DFT results

DFT-r2SCAN predicts that K2SnHfTe2Se2 (P2/m) has a mean bond length at the Se site for 6-fold coordination of 3.212 Å and a mean bond length at the Te site for 6-fold coordination of 3.186 Å.